Computed values

Formula & Space group & Method & Bulk modulus B [GPa] \\
\hline
orthorhombic Y₃ThBi₄ & Cmmm, no. 65 & r2SCAN+rVV10 & 65 \\